First-principles data

Calculations on cubic Sc3In [Pm-3m, cubic] with SevenNet-0 (machine-learned potential) yield a cell volume of 92.77 Å³ and a number of atoms in the cell of 4.
With Stillinger-Weber (force field), we obtain for monoclinic Hg3STeSe [Cc, monoclinic] a cell volume of 690.2 Å³ and a number of formula units Z of 4.
Calculations on pyrochlore Gd2Mo2O7 with r²SCAN yield a cell volume (Z = 8) of 1108 Å³ and a volume per atom of 12.59 Å³.
Calculations on orthorhombic ordered MgSn0.5Si0.5N2 [Ama2, orthorhombic] with PET-OMat-S (machine-learned potential) yield a cell volume of 401.8 Å³ and a number of atoms in the cell of 32.
With r²SCAN, we obtain for monoclinic AlGa3N3P [Cm, monoclinic] a cell volume (Z = 2) of 210.9 Å³.
With r²SCAN, we obtain for monoclinic OsAs4 [C2/m, monoclinic] a cell volume of 196.5 Å³ and a number of atoms in the cell of 10.
Calculations on monoclinic ordered MgVI1.5Br2.5 [Cm, monoclinic] with rVV10 (remark: not the ground state) yield a cell volume (24 atoms) of 702.3 Å³ and a volume per atom of 29.26 Å³.
Calculations on Sc2Pd6H [P4/mmm] with r²SCAN yield a cell volume (9 atoms) of 127.7 Å³.
Calculations on Nb4NiInC2 [P-6m2] with r²SCAN yield a cell volume (8 atoms) of 116.5 Å³ and a volume per atom of 14.56 Å³.
Calculations on Na3Au2Br [P4/mmm] with r²SCAN yield a cell volume of 134.5 Å³, a number of formula units Z of 1 and a volume per atom of 22.42 Å³.
With r²SCAN, we obtain for hexagonal CsCuTe [P63/mmc, hexagonal] a cell volume (Z = 2) of 202.0 Å³.
With EAM (force field), we obtain for Ag4Al3 [Immm] (remark: doubtful: it relaxed to a cell whose proportions differ from the given one's by over 8%) a cell volume of 234.2 Å³ and a number of formula units Z of 2.
Calculations on monoclinic ordered AgSnSi0.5Ge1.5Te4 [C2/m, monoclinic] with PBEsol yield a cell volume of 827.9 Å³, a number of atoms in the cell of 32 and a volume per atom of 25.87 Å³.
Calculations on tetragonal thallium tetrafluoroborate [I41/amd, tetragonal] with r²SCAN yield a cell volume (24 atoms) of 407.0 Å³.
With HISS, we obtain for tetragonal V8MoWAl2 [I4/mmm, tetragonal] a cell volume of 327.8 Å³ and a number of formula units Z of 2.
Calculations on tetragonal Cs2ScI5 [P4/mmm, tetragonal] with MS0 yield a cell volume of 416.0 Å³ and a number of formula units Z of 1.
With r²SCAN, we obtain for TaNbAs2P2 [Pm] a cell volume of 204.8 Å³, a number of formula units Z of 2 and a volume per atom of 17.07 Å³.
With PET-OMat-S+D3(BJ) (machine-learned potential), we obtain for CdMg2Zn2SeTe4 [Cm] a cell volume of 1202 Å³ and a number of formula units Z of 4.
Calculations on Li2ZrTeO6 [R3] with PBE yield a cell volume (hexagonal axes) of 331.3 Å³, a number of formula units Z of 3 and a volume per atom of 11.04 Å³.
With r2SCAN+rVV10, we obtain for trigonal LiAg5I6 [P3m1, trigonal] a cell volume of 384.1 Å³ and a number of formula units Z of 1.
With r²SCAN, we obtain for orthorhombic Sr2FeAuS4 [Pccm, orthorhombic] a cell volume (16 atoms) of 425.0 Å³ and a volume per atom of 26.56 Å³.
Calculations on orthorhombic LiI·H2O [Cmcm, orthorhombic] with r²SCAN yield a cell volume of 621.2 Å³ and a number of formula units Z of 8.
With r2SCAN+rVV10, we obtain for tetragonal GdBi2O4I [P4/mmm, tetragonal] a cell volume (8 atoms) of 147.5 Å³.
Calculations on orthorhombic Pb3GeS3Se [Pmmm, orthorhombic] with PET-OMAD-S (machine-learned potential) yield a cell volume (8 atoms) of 198.2 Å³.
With SevenNet-0 (machine-learned potential), we obtain for tetragonal CaMgSi2N4 [I-4, tetragonal] a cell volume of 185.5 Å³ and a number of formula units Z of 2.
Calculations on rhombohedral TaIr3O8 [R-3, rhombohedral] with r²SCAN yield a cell volume (hexagonal axes, Z = 3) of 358.9 Å³ and a volume per atom of 9.969 Å³.
Calculations on cubic LaNiO3 [Pm-3m, cubic] with AM05+U yield a cell volume of 52.88 Å³ and a number of formula units Z of 1.
Calculations on hexagonal K4Na2AsSb [P-6m2, hexagonal] with GAM yield a cell volume of 303.2 Å³ and a number of formula units Z of 1.
With r²SCAN, we obtain for tetragonal BaCu2GaS4 [I-42m, tetragonal] a cell volume of 337.5 Å³ and a number of formula units Z of 2.
With r²SCAN, we obtain for LuVF6 [Fm-3m] a cell volume of 539.0 Å³, a number of atoms in the cell of 32 and a volume per atom of 16.84 Å³.
Calculations on orthorhombic AgHg3 [Cmcm, orthorhombic] with r²SCAN yield a cell volume (16 atoms) of 378.4 Å³.
With r2SCAN+SOC, we obtain for orthorhombic ordered Sr2Sb0.5As0.5 [Cmcm, orthorhombic] a cell volume of 850.4 Å³, a number of atoms in the cell of 24 and a volume per atom of 35.43 Å³.